Calculated properties

1. AlN (10-10)–Rh<sub>2</sub>Sb interface: r²SCAN interfacial energy per unit area (γ<sub>int</sub>) 2.17 J/m²
2. WV<sub>3</sub>Se<sub>8</sub> in Cm, no. 8: MACE-MPA-0 (machine-learned potential) (remark: doubtful: it includes the strain energy of another functional's geometry) formation energy per atom -0.6 eV per atom
3. C16 CuAl<sub>2</sub>: vdW-DF3-opt2 C<sub>33</sub> 191 GPa, C<sub>44</sub> 23.5 GPa, C<sub>66</sub> 46.4 GPa
4. Ga4Al3 in P63/m: r²SCAN Drude plasma frequency 6.41 eV, rms band velocity at the Fermi level 9.45 ×10⁵ m/s, figure of merit ρ<sub>0λ</sub> 12.1 ×10⁻¹⁶ Ω m², smallest principal plasma frequency 5.07 eV, ħω_p (max) 8.47 eV, resistivity scaling figure of merit ρλ for the best axis 7.19 ×10⁻¹⁶ Ω m²
5. Mn2NiSi in P4/mmm: PBEsol+SOC calculated electronic band gap 0.0 eV
6. Y<sub>6</sub>CuBi<sub>2</sub> in P31m, no. 157: r²SCAN a 8.396 angstrom, unit-cell parameter c 4.197 angstrom
7. UO<sub>2</sub>(SO<sub>4</sub>) in P-1, no. 2: r²SCAN+rVV10 bulk modulus K 29 GPa
8. SrNi<sub>4</sub>Al<sub>8</sub> in I4/mmm, no. 139: r²SCAN Drude plasma frequency 3.92 eV, rms band velocity at the Fermi level 5.43 ×10⁵ m/s, figure of merit ρ<sub>0λ</sub> 19.7 ×10⁻¹⁶ Ω m², smallest principal plasma frequency 3.37 eV, ħω_p (max) 4.16 eV, resistivity scaling figure of merit ρλ for the best axis 18.0 ×10⁻¹⁶ Ω m²
9. Mg8CuZn2 in C2/m: r²SCAN CIELAB lightness L* 93, CIELAB red-green coordinate a* 0.00, CIE 1976 b* coordinate -1, C* 1
10. CaLaCu2Ga2 in P-3m1: r²SCAN (remark: metallic, and in good metals electrons carry most of the heat) bulk-to-shear modulus ratio 2.49, longitudinal sound velocity 4.03 km s⁻¹, shear-wave speed c<sub>s</sub> 2.06 km s⁻¹, Debye sound velocity v<sub>D</sub> 2.31 km s⁻¹, Debye characteristic temperature 247 K, amorphous limit of the lattice thermal conductivity 0.59 W/m·K
11. Ti<sub>4</sub>Mn<sub>3</sub>Ir in Pmmm, no. 47: r²SCAN product of resistivity and electron mean free path along the least favourable axis 15.6 ×10⁻¹⁶ Ω m², current spin polarization -24 %
12. BaLa2MnN4 in Cmcm: r²SCAN Drude plasma frequency 1.70 eV, rms band velocity at the Fermi level 4.04 ×10⁵ m/s, figure of merit ρ<sub>0λ</sub> 72.1 ×10⁻¹⁶ Ω m², smallest principal plasma frequency 0.46 eV, ħω_p (max) 2.85 eV, resistivity scaling figure of merit ρλ for the best axis 26.1 ×10⁻¹⁶ Ω m²
13. Ag<sub>2</sub>CuF<sub>4</sub> in C2/m, no. 12: r²SCAN VB1–VB2 splitting in the spin channel of the VBM 0.04 eV
14. MgCuZn(211) slab in Imma, no. 74: r²SCAN r2SCAN molecular adsorption energy of NH<sub>3</sub> -0.97 eV
15. Bi<sub>2</sub>Hg<sub>3</sub>S<sub>2</sub>Cl<sub>8</sub> in C2/m, no. 12, T = 300 K: r²SCAN+rVV10 upper cut-off frequency enclosing 50% of the integrated spectral thermal conductivity κ(ω) for 100 nm grains 27 cm⁻¹, upper cut-off frequency enclosing 90% of the integrated spectral thermal conductivity κ(ω) for 100 nm grains 117 cm⁻¹
16. Co<sub>2</sub>Ir in Pnma, no. 62: r²SCAN ⟨V<sub>Bader</sub>⟩(Co) 10.2 Å^3, ⟨V<sub>Bader</sub>⟩(Ir) 16.6 Å^3